Computed values

At the r2SCAN level, Sr3Zn4Sn2 in C2/m shows a field gradient Vzz (Sn) of 2.36 ×10²¹ V/m² and a field gradient's asymmetry (Sn) of 0.22. At the r2SCAN level, Na$_{2}$SnF$_{4}$ in C2/c, no. 15 shows a field gradient Vzz (Na) of 1.04 ×10²¹ V/m², a field gradient's asymmetry (Na) of 0.58, a quadrupole coupling size (Na) of 2.60 MHz, a highest NQR line (Na) of 1.37 MHz, a field gradient Vzz (Sn) of -26.2 ×10²¹ V/m² and a field gradient's asymmetry (Sn) of 0.32. At the r2SCAN level, SrMgAl$_{2}$Ge$_{2}$ in P$\bar{3}$m1, no. 164 shows a field gradient Vzz (Ge) of -6.95 ×10²¹ V/m², a field gradient's asymmetry (Ge) of 0.00, a quadrupole coupling size (Ge) of 32.9 MHz and a highest NQR line (Ge) of 5.49 MHz. According to r2SCAN, CrTi$_{5}$N$_{6}$ in C2/m, no. 12 has a field gradient Vzz (Cr) of -0.26 ×10²¹ V/m², a field gradient's asymmetry (Cr) of 0.70, a quadrupole coupling size (Cr) of 0.959 MHz and a highest NQR line (Cr) of 0.517 MHz.